Ti3Au3Zn3Al2Ga (P-1), P-1 configuration, 44% heteroatomic pairs; r²SCAN+SOC (remark: doubtful: it includes the strain energy of another functional's geometry); energy relative to the P-1 order with 67% unlike pairs: -1.904 meV/atom